- amorphous Hf50Ta50 oxide: r2SCAN+rVV10 (remark: a learned potential made the glass) harmonic heat capacity at 500 K 0.332 J g⁻¹ K⁻¹, harmonic heat capacity at 600 K 0.344 J g⁻¹ K⁻¹
- layered perovskite Nb2Sr2O7 [Cmc21], -3% uniaxial strain along [100]: HSE calculated VBM–CBM gap 4.42 eV; vs experiment: unstrained Nb2Sr2O7 (layered perovskite, Cmc21): band gap 3.9 eV